DFT results

[r2SCAN] CeTcSi (Pnma): avg. Im ε_inter for λ from 800 to 2500 nm = 40
[r2SCAN] LiMo₆S₈ (R-3, no. 148): avg. Im ε_inter for λ from 800 to 2500 nm = 9.3
[r2SCAN] SrIr (Cmcm, no. 63): avg. Im ε_inter for λ from 800 to 2500 nm = 11
[r2SCAN] PdAuAl (P-62m, no. 189): avg. Im ε_inter for λ from 800 to 2500 nm = 21
[r2SCAN] Sc₃GaTe₂ (C2/m, no. 12): avg. Im ε_inter for λ from 800 to 2500 nm = 20
[r2SCAN] Ca2NiP (Amm2): avg. Im ε_inter for λ from 800 to 2500 nm = 14
[r2SCAN] UTcNi₂ (P4/mmm, no. 123): avg. Im ε_inter for λ from 800 to 2500 nm = 36
[r2SCAN] Pt (P6₃/mmc, no. 194): avg. Im ε_inter for λ from 800 to 2500 nm = 67
[r2SCAN] MoCr₄Ir (F-43m, no. 216): avg. Im ε_inter for λ from 800 to 2500 nm = 71
[r2SCAN] SrPd₄Au₈ (I4/mmm, no. 139): avg. Im ε_inter for λ from 800 to 2500 nm = 38
[r2SCAN+rVV10] KPd2Bi2 (C2/m): avg. Im ε_inter for λ from 800 to 2500 nm = 19
[r2SCAN] YRh₃P (I4mm, no. 107): avg. Im ε_inter for λ from 800 to 2500 nm = 45
[r2SCAN] La₃TaPd₁₂ (P4/mmm, no. 123): avg. Im ε_inter for λ from 800 to 2500 nm = 15
[r2SCAN] PdPt₂Cu₅ (I4/mmm, no. 139): avg. Im ε_inter for λ from 800 to 2500 nm = 36
[r2SCAN] Y₃Sc₃IrSi₂ (P-62m, no. 189): avg. Im ε_inter for λ from 800 to 2500 nm = 31
[r2SCAN] Hf₂Ru₅ZnB₂ (P4/mbm, no. 127): avg. Im ε_inter for λ from 800 to 2500 nm = 32